DFT results

MgHgGe2P4 (I-4), bands: hse06, direction: fastest, kelvin: 300, field: 100, length: 50, height: 0.28 by ensemble Monte Carlo (on r²SCAN's valleys corrected by HSE06, with an input set by hand) (remark: with an input chosen by hand) => electron peak velocity v_peak 1.76 10⁷ cm/s, field E at which electron vd reaches 90% of v_max 10 kV/cm, (v_peak − vd(2E_peak))/v_peak for electrons 17 %, drift velocity of electrons in an electric field of 100 kV/cm 0.84 10⁷ cm/s, average energy per electron in an electric field of 100 kV/cm 0.566 eV, average electron velocity over the first 50 nm at 100 kV/cm 3.97 10⁷ cm/s